First-principles data

At the r²SCAN level, Zr3Au2Al4 (C2/m) shows an elastic stiffness C46 of 2.2 GPa.
At the rVV10 level, tellurium on the sulfur site (site 4 of 4) in TaPt3S4Se4 (P3m1) (1 in 12) shows a ΔE_sub of 1.15 eV.
At the r²SCAN level, Cu3NbSe2S2 (Cmm2) shows an electron DOS effective mass of 2.0 m_e, a 300 K effective density of conduction-band states NC of 7.4e+19 cm⁻³, a ΔE to next CB of 0.50 eV, a hole effective mass of 0.90 m_e, a valence-band density-of-states effective mass of 1.2 m_e and an effective density of states at the valence band edge at 300 K of 3.3e+19 cm⁻³.
At the r²SCAN level, Sr4Au3Bi (I4/mmm) shows a L* value of 81, an a* coordinate in CIELAB color space of -3, a b* coordinate in CIELAB colour space of 9 and a CIELAB chroma of 10.
According to r²SCAN, Nb2Cr3Ir (P63/mmc) has a nearest-neighbour Cr–Cr distance of 2.35 Å, a closest Cr–Ir contact distance of 2.56 Å and a closest Nb–Cr contact distance of 2.90 Å.
According to r²SCAN+U shifted to the HSE06 gap, Fr2KCrF6 (Fm-3m) has a static refractive index n(0) of 1.55, a high-frequency relative permittivity of 2.41, a refractive index at 589 nm of 1.56, an Abbe's number of 83, a threshold energy for direct absorption of 1 per micrometer of 8.28 eV and a computed absorption onset relative to the band gap of 2.41 eV.
According to r²SCAN, Nb4CrMn3 (P4/mmm) has a computed Eg of 0.00 eV.
According to r²SCAN, LuF3 (P-3c1) has a B0 of 149 GPa.